Computed values

NaCHN4·H2O in Pmma was studied in r2SCAN+rVV10, where its shear modulus equals 12.0 GPa, its Young's modulus equals 31.7 GPa, its Poisson ratio equals 0.32, its density equals 1.82 g/cm³, its hydrostatic bulk modulus equals 26.3 GPa and its universal anisotropy index equals 3.9.
Co3Fe2Zn in Cmmm was studied in DFT (r2SCAN), where its unscreened plasma energy of free electrons equals 6.17 eV, its least unscreened plasma energy over polarisations equals 6.04 eV, its lowest plasmon equals 15.26 eV, its plasmonic quality −ε1/ε2 at 633 nm equals 0.24, its sunlight absorbed by an opaque piece equals 37 % and its daylight through a 10 nm film equals 23 %.
Within hybrid DFT (HSE06), MoNbO6Sr2 in P2_1/c is found to have a calculated least direct gap of 1.83 eV.
AgYZn4 in F-43m was studied in vdW-DF3-opt1, where its density of states within about 0.2 eV of the Fermi level equals 0.521 states/eV per atom.
glassy InZnOx (In:Zn = 55:45) was studied in DFT (r2SCAN) (remark: a learned potential made the glass), where its static dielectric constant equals 14.875.
Within DFT (r2SCAN), anatase-type O2Zr in I4_1/amd (spin-restricted) is found to have a formation energy of -3.69 eV/atom. Experiment gives O2Zr (baddeleyite, P21/c) a formation enthalpy of -1100.6 kJ/mol, or -3.8023 eV/atom.
Holes in Ba2MgC6O6N6 in R-3 was studied in HSE06 + SOC (remark: The holes are so heavy that they may hop rather than move in bands, which the calculation assumes), where its Seebeck coefficient at 600 K (doping 1e+18 per cm³) equals 824 μV/K, its Seebeck coefficient at 600 K (doping 1e+19 per cm³) equals 626 μV/K, its Seebeck coefficient at 600 K (doping 1e+20 per cm³) equals 427 μV/K and its Seebeck coefficient at 600 K (doping 1e+21 per cm³) equals 228 μV/K.
O4SiZn2 in I4/mmm (spin-restricted) was studied in DFT (r2SCAN), where its formation energy equals -1.80 eV/atom. Experiment gives O4SiZn2 (R-3) a formation enthalpy of -1636.7 kJ/mol (298 K).
LaRh(BO3)2 in R-3 was studied in DFT (r2SCAN), where its electron density of states mass equals 4.9 m_e, its effective density of conduction states at 300 K equals 2.7e+20 per cm³, its distance to the next conduction band equals 0.48 eV, its hole mass equals 3.1 m_e, its hole density of states mass equals 6.9 m_e and its effective density of valence states at 300 K equals 4.5e+20 per cm³.
Within r2SCAN-L, Zr substituting for Sn in Ba2SnBiO6 in Fm-3m (1 in 4) (remark: doubtful: it includes the strain energy of another functional's geometry) is found to have a substitution energy of -5.07 eV.
CaO3Ti in R-3 was studied in AK13, where its mean electronic relative permittivity equals 4.289, its long-wavelength refractive index (mean over directions) equals 2.071 and its birefringence (extraordinary less ordinary index) equals -0.251. Experimentally, CaO3Ti (Pnma) has an electronic permittivity of 6 (from n squared). Experimentally, CaO3Ti (perovskite, Pnma) has a size of the birefringence of 0.017 (at 589 nm). Experimentally, CaO3Ti (perovskite, optically isometric) has a refractive index of 2.38 (at 589 nm, stabilised by a few per cent calcium aluminate in solid solution).
Sc2Ni in P-62m was studied in DFT (r2SCAN), where its colour CIELAB (L*) equals 72, its colour CIELAB (a*) equals 3, its colour CIELAB (b*) equals -3 and its colour CIELAB (C*) equals 4.
A Cl dopant on an O site (Cl_{O}) in 2H-AgAlO2 was studied in r2SCAN with HSE06 band edges (remark: further charges may be stable), where its transition level above valence band (+1/0) equals 2.77 eV and its transition level below conduction band (+1/0) equals 0.07 eV.
Ni5Sn4Sr2 in C2/m was studied in DFT (r2SCAN), where its field gradient Vzz (Sr) equals 2.08 ×10²¹ V/m², its field gradient's asymmetry (Sr) equals 0.17, its quadrupole coupling size (Sr) equals 15.3 MHz and its highest NQR line (Sr) equals 2.55 MHz.
Within RPBE, the (101) surface of Yb2MgMnCo4Ni in Imma is found to have an adsorption energy of whole N2 in RPBE of -0.60 eV.
a (100)-oriented S4Y3 surface in I4/mmm was studied in DFT (r2SCAN), where its surface energy equals 0.56 J/m2.
CdAl2O4 in P21/m (-1% biaxial strain in the (001) plane) was studied in SCAN, where its calculated band gap equals 3.02 eV.
InRuF6 in C2/m was studied in r2SCAN+rVV10 shifted to the HSE06 gap, where its refractive index at long wavelengths equals 1.64, its electronic permittivity equals 2.69, its refractive index at 589 nm equals 1.66, its birefringence at long wavelengths equals 0.143, its birefringence at 589 nm equals 0.159 and its Abbe number equals 34.
Within DFT (PBEsol), CdAg3 in P-6m2 is found to have a resistivity at 300 K of 3.7 μΩ cm.
C3HF6KO4S2 in C2/c was studied in r2SCAN+rVV10, where its electron mass (at 12° from c) equals 1.7 m_e, its electron mass (along b) equals 2.2 m_e and its electron mass (at 12° from the normal to the bc plane) equals 11 m_e.
Within optB86b-vdW, K2SSb2SeTe2 in P1 is found to have an electron effective mass of 0.40 m_e.
Within GW (G0W0@r2SCAN), HfO6Sr4 in R-3c is found to have a calculated band gap of 6.00 eV.
C2N2NiS2 in C2/m (300 K) was studied in r2SCAN+rVV10, where its median speed (heat carriers along the worst direction) equals 1.5 km/s.
Within hybrid DFT (HSE06), 2H-BaNiO3 in P6_3/mmc is found to have a calculated least direct gap of 3.24 eV and a calculated band gap with spin-orbit coupling of 3.22 eV.
PPu2Sb in P4/mmm was studied in hybrid DFT (HSE06), where its calculated band gap equals 0.00 eV.
Within r2SCAN+SOC, GeInTe2 in R-3m (+1% uniaxial strain parallel to [1-100]) is found to have a volume of 28.5 Å³/atom.
Within DFT (r2SCAN), C6Hf5V in C2/m is found to have a shear modulus of 195 GPa and a Young's modulus of 465 GPa.
Within DFT (r2SCAN), a (100)-oriented Cr3NPd surface in P-4m2 (CrPd termination above Cr2N) is found to have a work function of 3.74 eV.
AlITe in P2_1/c was studied in r2SCAN+rVV10, where its density equals 4.36 g/cm³, its energy above competing phases equals -29 meV/atom and its cohesive energy equals 3.22 eV/atom.
ZnCr2Se4 in Fd-3m was studied in BEEF-vdW, where its formation energy equals -0.62 eV/atom.
GeNi2Y in P6_3/mmc was studied in DFT (r2SCAN), where its permittivity at 633 nm (ε1) equals -1.2 and its permittivity at 633 nm (ε2) equals 12.
β-BaO8P2Zr was studied in r2SCAN+rVV10, where its formation energy equals -3.11 eV/atom.